DFT results

According to rev-vdW-DF2, skippenite (Bi2TeSe2) in R-3m has a total spin moment per formula unit of 0.00 μB. At the DFT (r2SCAN) level, monoclinic Cr2VTe4 in C2/m shows a total spin moment per formula unit of 9.00 μB.